compound; symmetry; theory; maximum polar-mode LO frequency ωLO [cm-1]
AlClO; Pmmn; r²SCAN and r²SCAN+rVV10; 810
ScGaAl2O6; C2/c; r2SCAN; 901
Ba2F5O8Si2Y3; Pba2; r2SCAN; 1015
AsIrS; Pca21; r2SCAN; 397
InLiO8W2; C2/c; r2SCAN; 930
O9Te4; R-3; r²SCAN and r²SCAN+rVV10; 810
scheelite LaNbO4; -; r2SCAN; 822
AuKO2; Pmmm; r2SCAN; 676
Mg2VF6; P42/mnm; r²SCAN+U and HSE06; 602
Mg3MnO4; I4/mmm; r²SCAN+U and HSE06; 683
BeSe; P-3m1; r²SCAN and r²SCAN+rVV10; 570
IrO6PdSr2; C2/m; r²SCAN and HSE06; 725